Calculated properties

## B₄Lu₃Pu₂ in No. 164
PBE results
crystal density: 12.25 g/cm^3
E_compound − E_competing phases: 57 meV per atom
energy of cohesion: 5.31 eV atom⁻¹
electronic DOS g(EF): 0.97 per eV per atom

## SiClF2 in P-1
r2SCAN results
crystal density: 2.04 g/cm^3
E_compound − E_competing phases: 38 meV per atom
energy of cohesion: 4.46 eV atom⁻¹